| Formula | Space group | Theory | Result |
|---|---|---|---|
| TaFe4Hg | F-43m | PBEsol | unit cell volume 308.8 Å³; number of formula units Z 4 |
| BaRu2O6 | Pbam | PBEsol | unit cell volume (Z = 2) 227.4 Å³ |
| SiO2 | I-43m | PBE | unit cell volume 696.6 Å³; number of atoms in the cell 36 |
| ScAg2Mg | Fm-3m | PET-OMAD-S (machine-learned potential) | unit cell volume 294.5 Å³; number of atoms in the cell 16 |